compound	symmetry	functional	result
Sc4C2SbP	P-6m2	r²SCAN-L	volume of the unit cell 135.0 Å³; number of formula units Z 1
Na2VSi2O7	C2/c	r²SCAN+U	unit-cell volume (Z = 4) 528.5 Å³; volume per atom 11.01 Å³
PbGe3SSe3	Cm	DFT (r2SCAN)	unit-cell volume (Z = 2) 397.5 Å³
NaTlS	P3m1	PBEsol+D3(BJ)	unit cell volume 74.81 Å³; number of atoms in the cell 3
CsLu4F13	Cm	r²SCAN0	unit-cell volume (Z = 6) 1793 Å³
Nb2VS4Te2	P3m1	r²SCAN+D3(BJ)	unit cell volume (Z = 1) 195.9 Å³; volume per atom 21.77 Å³
LaBi2O4Br	P4/mmm	CAM-B3LYP	unit cell volume 151.1 Å³; number of atoms in the cell 8
alpha-Ti	P63/mmc	GFN1-xTB (tight binding)	volume of the unit cell 36.45 Å³; number of atoms in the cell 2
Na2ZnO2	P21/c	DFT (r2SCAN)	cell volume (20 atoms) 261.0 Å³; volume per atom 13.05 Å³
CoPtAl2	P4/mmm	DFT (r2SCAN)	unit cell volume 51.76 Å³; number of formula units Z 1
Be2Cd2HgSe5	P3m1	PET-MAD-S 1.6 (machine-learned potential)	unit cell volume 482.8 Å³; number of atoms in the cell 20
Sn3NO4F3	R3	DFT (r2SCAN)	unit cell volume (hexagonal axes, Z = 3) 576.1 Å³
Cu4GaGe3	R3	SevenNet-l3i5 (machine-learned potential)	cell volume (hexagonal axes) 362.4 Å³; number of formula units Z 3
Ta2Nb9	C2/m	DFT (r2SCAN)	unit-cell volume 396.4 Å³; number of atoms in the cell 22; volume per atom 18.02 Å³
Ag4Zr2Se3S3	Cm	DFT (r2SCAN)	unit cell volume (24 atoms) 554.5 Å³
Zr3V2Se10	C2/m	rev-vdW-DF2	unit-cell volume 693.0 Å³; number of atoms in the cell 30